First-principles data

Cu₂AgO₄ (Imma), (010) plane strained biaxially by -1% | PBEsol+DMFT | electronic specific heat coefficient Cel/T: 11.718 mJ/(mol K²)